Computed values

Calculations on Hf3Ti2In in Cmmm with PBEsol+SOC yield a density of states within about 0.2 eV of the Fermi level of 1.255 states/eV per atom.
Calculations on Ge3P4 in P-43m with hybrid DFT (HSE06) yield a computed least direct gap of 0.81 eV and a computed band gap with spin-orbit coupling of 0.77 eV.